Simulation summary

a-Si–N–H (67 at.% Si, 23 at.% N and 10 at.% H, 2.348 g/cc) was studied in r²SCAN+rVV10 (remark: a learned potential made the glass; this method failed its lab check; its conductivities tend to be low), where its 100 K thermal conductivity by the Allen-Feldman (AF) method equals 0.394 W m⁻¹ K⁻¹, its 150 K thermal conductivity by the Allen-Feldman (AF) method equals 0.542 W m⁻¹ K⁻¹, its 200 K thermal conductivity by the Allen-Feldman (AF) method equals 0.634 W m⁻¹ K⁻¹, its 250 K thermal conductivity by the Allen-Feldman (AF) method equals 0.692 W m⁻¹ K⁻¹, its 400 K thermal conductivity by the Allen-Feldman (AF) method equals 0.776 W m⁻¹ K⁻¹ and its 500 K thermal conductivity by the Allen-Feldman (AF) method equals 0.801 W m⁻¹ K⁻¹. Within r²SCAN+U, Fe₂PaWO₈ (space group I-4m2, No. 119) is found to have a VB1–VB2 splitting in the spin channel of the VBM of 0.61 eV. Within PBEsol, CrCoGe (space group P6₃/mmc, No. 194) is found to have a density of states N(E) averaged over approximately E_F ± 0.2 eV of 1.052 states/eV per atom, a spin polarization near the Fermi level of 26.75 % and a highest spin moment of any atom of 1.614 μ_B. Within r2SCAN, Sc6PtSe2 (space group P-62m) is found to have an E_form of -1.1 eV per atom. Within PBEsol, Hf₂O₃ (space group C2/m, No. 12) (uniaxial ε_[010] = +1.5%, ε_⊥ = 0) is found to have a density of states N(E) averaged over approximately E_F ± 0.2 eV of 0.377 states/eV per atom, a strain-induced change in total energy of 2.488 meV/atom and a uniaxial stress (tension positive) of 4.061 GPa. Within r²SCAN+rVV10, the neutral selenium vacancy in SrGaAlSe₄ (space group P4/nbm, No. 125) (Se-rich growth conditions) is found to have a formation energy of 3.1 eV. MnCoB₂ (space group Pmc2₁, No. 26) was studied in r2SCAN, where its Co quadrupolar coupling constant C_Q (absolute value) equals 19.3 MHz and its frequency of the uppermost Co NQR line equals 3.96 MHz. Within RPBE, the Co₂Ni₈Ge (112) surface (space group C2/m, No. 12) is found to have a ΔE_C (RPBE) of 2.20 eV. Within r2SCAN, YMn₂Al₂C (space group P4/mmm, No. 123) is found to have a principal component of the electric field gradient at the aluminum site of -0.63 ×10²¹ V/m², a (V_xx − V_yy)/V_zz at the Al site of 0.00, an Al quadrupolar coupling constant C_Q (absolute value) of 2.24 MHz, a frequency of the uppermost Al NQR line of 0.672 MHz, a principal component of the electric field gradient at the carbon site of 3.40 ×10²¹ V/m² and a (V_xx − V_yy)/V_zz at the C site of 0.00. Within r2SCAN, NaN₃ (space group R-3m, No. 166) is found to have a computed band gap of 4.5 eV. SrY2Se4 (space group Cmcm) (at 600 K) was studied in r²SCAN+rVV10, where its a-axis κ_ph within one 100 nm crystallite equals 1.2 W m⁻¹ K⁻¹, its κ_L ∥ b (within one 100 nm grain) equals 0.87 W m⁻¹ K⁻¹ and its κ_L ∥ c (within one 100 nm grain) equals 0.80 W m⁻¹ K⁻¹. Within r2SCAN, V in dilute solid solution in Hf₂Ag (space group I4/mmm, No. 139) (remark: it replaces Ag) is found to have a dissolution enthalpy under solute-saturated conditions of 0.49 eV, a ΔV of -0.6 Å³ per solute atom and a solute magnetic moment of 2.6 μ_B. Within r2SCAN, La₄MgZn₂ (space group R-3m, No. 166) is found to have a nearest-neighbour La–Zn distance of 3.10 Å and a nearest-neighbour La–Mg distance of 3.36 Å. Cs4Pb9 (space group P21/c) was studied in r2SCAN, where its energy above the convex hull equals 0.0 meV/atom, its cohesive energy equals 2.49 eV per atom, its crystal density equals 6.46 g/cc and its ΔE_f with SOC equals -0.368 eV per atom. Li₂AgBr₂Cl (space group Cmc2₁, No. 36) was studied in r²SCAN+rVV10 shifted to the HSE06 gap, where its long-wavelength index of refraction equals 1.74, its high-frequency dielectric constant equals 3.02, its RI at 589 nm equals 1.77, its zero-frequency electronic birefringence Δn(0) equals 0.007, its Δn(589 nm) equals 0.008 and its Abbe's number equals 36. Within r²SCAN+rVV10, a-Ta₀.₅₂Hf₀.₄₈O₂.₂₆ (remark: a learned potential made the glass) is found to have a phonon heat capacity C_v(100 K) in the harmonic approximation of 0.121 J/(g K), a phonon heat capacity C_v(150 K) in the harmonic approximation of 0.178 J/(g K), a phonon heat capacity C_v(200 K) in the harmonic approximation of 0.222 J/(g K), a phonon heat capacity C_v(250 K) in the harmonic approximation of 0.255 J/(g K), a phonon heat capacity C_v(300 K) in the harmonic approximation of 0.281 J/(g K) and a phonon heat capacity C_v(400 K) in the harmonic approximation of 0.314 J/(g K). Ti₄MoBi (space group C2/m, No. 12) was studied in r2SCAN, where its CIELAB lightness L* equals 79, its CIELAB a* equals 0.00, its CIE 1976 b* coordinate equals 1 and its CIELAB chroma C* equals 1. Within r2SCAN, YLuCo₂ (space group Pm, No. 6) is found to have a crystal density of 8.230 g/cc, an average nearest-neighbor distance ⟨d_NN⟩ of 2.515 Å, an average distance d_avg from Y to the 7 nearest atoms of 2.926 Å and an average distance d_avg from Lu to the 7 nearest atoms of 2.897 Å. Fm-3m Al(111) on P63/mmc Ru(0001) was studied in r²SCAN+rVV10, where its W_sep equals 4.42 J m-2, its closest atomic contact across the interface equals 2.42 Å and its CPD equals -1.03 eV. Within r²SCAN+rVV10, GeO₂(110) (P4₂/mnm) covered by IrO₂(100) (P4₂/mnm), coincidence cell 3 is found to have a closest atomic contact across the interface of 2.22 Å and an interfacial dipole energy of 0.338 eV. Sr₄Fe₆O₁₃ (space group Iba2, No. 45) was studied in HSE06, where its computed band gap equals 2.5 eV. vacancy-ordered double perovskite Cs₂SnBr₆ was studied in PBEsol (remark: without LO-TO splitting), where its top zone-centre optical mode equals 206 cm⁻¹. Measurements on it find a highest zone-centre phonon of 222 cm⁻¹ (298 K, nu3 (t1u) mode). Within r²SCAN+rVV10, YOF(0001) (R-3m) covered by ZrN(100) (Fm-3m) (remark: this method failed a lab check: work of separation) is found to have a W_sep of 0.90 J m-2. Li₂SrHfCl₈ (space group P-1, No. 2) was studied in r²SCAN+rVV10 shifted to the HSE06 gap, where its long-wavelength index of refraction equals 1.73, its high-frequency dielectric constant equals 2.99, its RI at 589 nm equals 1.76, its zero-frequency electronic birefringence Δn(0) equals 0.040, its Δn(589 nm) equals 0.045 and its Abbe's number equals 35. Within r2SCAN, Gd₂MgRhO₆ (space group P2₁/c, No. 14) is found to have a number of electrons in occupied 2p states per O atom of 5.0 and a centroid of the occupied O 2p PDOS (E_F = 0) of -3.26 eV. Within r²SCAN+rVV10, HgPdS₂ (space group C2/c, No. 15) is found to have a hole DOS effective mass of 2.4 mₑ, an effective density of states for holes at room temperature of 9.2e+19 cm^-3 and an energy separation ΔE to the next valence band of 0.07 eV. SmGa (space group Cmcm, No. 63) was studied in r2SCAN, where its imaginary dielectric function ε_2 (interband only) at 0.5 eV equals 27, its imaginary dielectric function ε_2 (interband only) at 0.75 eV equals 27, its imaginary dielectric function ε_2 (interband only) at 1 eV equals 24, its imaginary dielectric function ε_2 (interband only) at 1.25 eV equals 18, its imaginary dielectric function ε_2 (interband only) at 1.5 eV equals 17 and its imaginary dielectric function ε_2 (interband only) at 2 eV equals 14. Within r2SCAN, Ba₂PuTaO₆ (space group C2/m, No. 12) is found to have an energy above the convex hull of 0.0 meV/atom, a cohesive energy of 6.56 eV per atom, a crystal density of 8.40 g/cc and a ΔE_f with SOC of -3.315 eV per atom. Sr₃FeN₃ (space group P6₃/m, No. 176) (calculated at 300 K) was studied in r2SCAN (remark: metallic, and in good metals electrons carry most of the heat; the lattice part leaves out scattering by electrons, so may be too high), where its lattice contribution to the thermal conductivity parallel to a equals 3.8 W m⁻¹ K⁻¹, its b-axis lattice thermal conductivity equals 3.8 W m⁻¹ K⁻¹ and its phonon thermal conductivity parallel to c equals 6.7 W m⁻¹ K⁻¹. CrP₃O₉ (space group P2₁/c, No. 14) was studied in r²SCAN+U shifted to the HSE06 gap, where its refractive index at 47° from [001] at a wavelength of 589 nm equals 1.55, its n_b(589 nm) equals 1.55 and its refractive index at 589 nm for light polarized at 31° to a equals 1.57. Within r2SCAN, Ti₃Co₂Ni (space group P-3m1, No. 164) is found to have a cell volume per atom of 13 Å³/atom. Within PBEsol, YS (space group P63/mmc) (started as NiAs type) is found to have a computed band gap of 0.0 eV. When YS (Fm-3m) is measured, the band gap is 0 eV (a metal, no gap).